r2SCAN with spin–orbit coupling gives La3Ge3Cl2 (C2/m) (remark: The undoped crystal's own electrons and holes change the coefficient by 10 μV/K or more up to 10²¹ per cm³ at 300 K, up to 10²¹ at 600 K and up to 10²¹ at 900 K, and the second set's often at heavier doping and lower temperature too. Those values, of which some even have their sign reversed, hang on the overlap, and on giving electrons and holes the same relaxation time. r2SCAN can close a real gap. HSE06 gives these bands no gap) an undoped electrical conductivity over relaxation time along the third principal axis at room temperature of 8.0 ×10¹⁸ per Ω m s, an undoped electrical conductivity over relaxation time along the third principal axis at 600 K of 7.1 ×10¹⁸ per Ω m s and an undoped electrical conductivity over relaxation time along the third principal axis at 900 K of 6.6 ×10¹⁸ per Ω m s.

r2SCAN with spin–orbit coupling predicts that CdS (R3m, No. 160) has a σ/τ (undoped, 900 K) of 0.00032 ×10¹⁸ per Ω m s.